With PBE+U, we obtain for Ag1 Fe4 Mn3 O12 in No. 12 (remark: another spin order may be lower) a net moment per formula unit of 2.2 μB.

With PBEsol+SOC, we obtain for rhombohedral NdOF in No. 166 (remark: other calculations of this phase find no net moment) a net moment per formula unit of 2.95 μB.

With r2SCAN meta-GGA, we obtain for Ba1 O5 Pt2 in No. 2 a net moment per formula unit of 0.00 μB.

Calculations on Zr3O2 in Cmc21 with r2SCAN meta-GGA yield a net moment per formula unit of 0.00 μB.

With r²SCAN+U, we obtain for Sr8Cu8BrF31 in Cm (remark: the magnetic order is undecided) a net moment per formula unit of 0.00 μB.

With r2SCAN meta-GGA, we obtain for Li2 N4 Np1 Pa1 in No. 119 a net moment per formula unit of 0.00 μB.

Calculations on Al1 Co2 Mn1 in No. 225 with WC yield a net moment per formula unit of 4.03 μB.

Calculations on NiCoS2 in R-3m with AM05 (remark: another spin order may be lower) yield a net moment per formula unit of 0.65 μB.

Calculations on Co1 Ga2 Ir2 Mg1 Ti2 in No. 115 with r2SCAN meta-GGA yield a net moment per formula unit of 0.00 μB.

With r²SCANh, we obtain for Al1 Li1 S4 Zn2 in No. 82 a net moment per formula unit of 0.00 μB.

Calculations on ZrNb3C4 in R-3m with r2SCAN meta-GGA yield a net moment per formula unit of 0.00 μB.

Calculations on MgMnSn in P4/nmm with HSE06 hybrid DFT (remark: other calculations of this phase find no net moment) yield a net moment per formula unit of 4.24 μB.

Calculations on Bi2 Cs2 Mg1 Sr1 in No. 72 with r²SCAN+rVV10 yield a net moment per formula unit of 0.00 μB.

Calculations on Ba1 Ga1 K1 Te5 in No. 79 with r²SCAN+rVV10 yield a net moment per formula unit of 0.00 μB.

Calculations on Cl2 Fe2 Te1 in No. 119 with r²SCAN+U+rVV10 yield a net moment per formula unit of 0.00 μB.

Calculations on MgLu2RhO6 in R-3 with r²SCAN+rVV10 (remark: another spin order may be lower) yield a net moment per formula unit of 0.99 μB.

With PBE+U, we obtain for C2 Eu6 Si5 in No. 59 (remark: another spin order may be lower) a net moment per formula unit of 42.85 μB.

Calculations on S1 Si3 Th4 in No. 139 with r²SCAN+rVV10 yield a net moment per formula unit of 0.00 μB.

Calculations on Fe3 Mn13 in No. 38 with DFT (PBEsol) (remark: doubtful) yield a net moment per formula unit of 1.14 μB.

With HSE06 hybrid DFT, we obtain for NaBi4Mg2O4F9 in I4/mmm a net moment per formula unit of 0.00 μB.

Calculations on Co2 Ni1 Ru1 in No. 123 with DFT (PBE) (remark: doubtful; another spin order may be lower) yield a net moment per formula unit of 4.27 μB.

Calculations on Al1 In3 Y3 in No. 12 with r2SCAN meta-GGA yield a net moment per formula unit of 0.00 μB.

Calculations on In1 Nb3 O9 in No. 9 with r2SCAN meta-GGA yield a net moment per formula unit of 0.00 μB.

Calculations on As1 Bi1 S4 in No. 4 with r²SCAN+rVV10 yield a net moment per formula unit of 0.00 μB.

With r2SCAN meta-GGA, we obtain for C4 Mn8 Mo9 Nb3 in No. 155 a net moment per formula unit of 0.00 μB.

Calculations on Ba5 Ca4 in No. 139 with r2SCAN meta-GGA yield a net moment per formula unit of 0.58 μB.

With HSE06 hybrid DFT, we obtain for rock-salt EuSe a net moment per formula unit of 7.0 μB.

Calculations on F3 O2 Pd2 in No. 15 with r2SCAN meta-GGA yield a net moment per formula unit of 0.00 μB.

Calculations on Bi1 Cl1 O2 Pb1 in No. 107 with r2SCAN meta-GGA yield a net moment per formula unit of 0.00 μB.

Calculations on CuMgNiCoSe4 in P63/mmc with r²SCAN+rVV10 yield a net moment per formula unit of 0.00 μB.

Calculations on Al1 Ni7 in No. 139 with PBEsol+SOC yield a net moment per formula unit of 2.59 μB.

Calculations on ilmenite-type CuVO₃ in No. 148 with r²SCAN+U yield a net moment per formula unit of 0.00 μB.